First-principles data

r2SCAN+U predicts that CdV2(P2O7)2 (space group P-1) (calculated at 600 K) has a κ_L along a in a single 100 nm grain of 1.6 W/mK, an intragranular κ_lat along the b axis (grain size 100 nm) of 1.6 W/mK and a lattice thermal conductivity along the c axis within a single 100 nm grain of 1.3 W/mK.

r²SCAN predicts that zircon-type samarium(III) arsenate (calculated at 300 K) has a κ_L along a in a single 100 nm grain of 6.4 W/mK, an intragranular κ_lat along the b axis (grain size 100 nm) of 6.4 W/mK and a lattice thermal conductivity along the c axis within a single 100 nm grain of 8.2 W/mK.

r²SCAN gives Sr3P6O6N8 (space group P-3) (calculated at 300 K) a κ_L along a in a single 100 nm grain of 3.1 W/mK, an intragranular κ_lat along the b axis (grain size 100 nm) of 3.1 W/mK and a lattice thermal conductivity along the c axis within a single 100 nm grain of 1.5 W/mK.

r²SCAN predicts that LuBiO2 (space group R-3m) (calculated at 600 K) (remark: metallic, and in good metals electrons carry most of the heat; the lattice part leaves out scattering by electrons, so may be too high) has a κ_L along a in a single 100 nm grain of 3.0 W/mK, an intragranular κ_lat along the b axis (grain size 100 nm) of 3.0 W/mK and a lattice thermal conductivity along the c axis within a single 100 nm grain of 2.7 W/mK.

r²SCAN predicts that trirutile Al2TeO6 (calculated at 300 K) has a κ_L along a in a single 100 nm grain of 16 W/mK, an intragranular κ_lat along the b axis (grain size 100 nm) of 16 W/mK and a lattice thermal conductivity along the c axis within a single 100 nm grain of 17 W/mK.

r²SCAN gives β-vanadium oxyphosphate (calculated at 300 K) a κ_L along a in a single 100 nm grain of 2.5 W/mK, an intragranular κ_lat along the b axis (grain size 100 nm) of 7.2 W/mK and a lattice thermal conductivity along the c axis within a single 100 nm grain of 2.7 W/mK.

r²SCAN predicts that ScTiSbO6 (space group P-31c) (at 600 K) has a κ_L along a in a single 100 nm grain of 3.1 W/mK, an intragranular κ_lat along the b axis (grain size 100 nm) of 3.1 W/mK and a lattice thermal conductivity along the c axis within a single 100 nm grain of 2.6 W/mK.

r²SCAN predicts that Ca4Si2O7F2 (space group P2_1/c) (calculated at 300 K) has a κ_L along a in a single 100 nm grain of 1.6 W/mK, an intragranular κ_lat along the b axis (grain size 100 nm) of 1.4 W/mK and a lattice thermal conductivity along the c axis within a single 100 nm grain of 1.5 W/mK.

r²SCAN gives CaZn2TeO6 (space group R3) (calculated at 300 K) a κ_L along a in a single 100 nm grain of 1.9 W/mK, an intragranular κ_lat along the b axis (grain size 100 nm) of 1.9 W/mK and a lattice thermal conductivity along the c axis within a single 100 nm grain of 1.5 W/mK.

r²SCAN gives Na3VO4·3H2O (space group R3) (calculated at 300 K) a κ_L along a in a single 100 nm grain of 1.5 W/mK, an intragranular κ_lat along the b axis (grain size 100 nm) of 1.5 W/mK and a lattice thermal conductivity along the c axis within a single 100 nm grain of 1.7 W/mK.

r²SCAN gives Li2CuW2O8 (space group P-1) (calculated at 300 K) a κ_L along a in a single 100 nm grain of 3.9 W/mK, an intragranular κ_lat along the b axis (grain size 100 nm) of 3.9 W/mK and a lattice thermal conductivity along the c axis within a single 100 nm grain of 3.2 W/mK.

r2SCAN+U gives AgCoRhF6 (space group P312) (calculated at 600 K) a κ_L along a in a single 100 nm grain of 1.3 W/mK, an intragranular κ_lat along the b axis (grain size 100 nm) of 1.3 W/mK and a lattice thermal conductivity along the c axis within a single 100 nm grain of 0.58 W/mK.

r2SCAN+U predicts that Ca3MnO4 (space group C2/m) (calculated at 300 K) has a κ_L along a in a single 100 nm grain of 3.7 W/mK, an intragranular κ_lat along the b axis (grain size 100 nm) of 4.8 W/mK and a lattice thermal conductivity along the c axis within a single 100 nm grain of 3.7 W/mK.

r²SCAN predicts that ScSbO4 (space group P2_1/c) (calculated at 300 K) has a κ_L along a in a single 100 nm grain of 11 W/mK, an intragranular κ_lat along the b axis (grain size 100 nm) of 11 W/mK and a lattice thermal conductivity along the c axis within a single 100 nm grain of 13 W/mK.

r2SCAN+U predicts that MnSe2O5 (space group Pbcn) (at 300 K) has a κ_L along a in a single 100 nm grain of 1.6 W/mK, an intragranular κ_lat along the b axis (grain size 100 nm) of 1.2 W/mK and a lattice thermal conductivity along the c axis within a single 100 nm grain of 1.5 W/mK.

r2SCAN+rVV10 gives TlGdS2 (space group R-3m) (calculated at 300 K) a κ_L along a in a single 100 nm grain of 2.0 W/mK, an intragranular κ_lat along the b axis (grain size 100 nm) of 2.0 W/mK and a lattice thermal conductivity along the c axis within a single 100 nm grain of 0.95 W/mK.